Computed values

When orthorhombic Sc3As2 (Pnma) is calculated with r2SCAN, the energy below which phonons contribute half of the electrical resistivity at 77 K is 16 meV.
We ran r2SCAN on CaCu5-type YCu5 and found that its energy below which phonons contribute half of the electrical resistivity at 77 K is 12 meV.
When orthorhombic ZrSn2 (Fddd) is calculated with PBEsol + SOC, the energy below which phonons contribute half of the electrical resistivity at 77 K is 13 meV.
When orthorhombic TiP2 (Pnma) is calculated with r2SCAN, the energy below which phonons contribute half of the electrical resistivity at 77 K is 22 meV.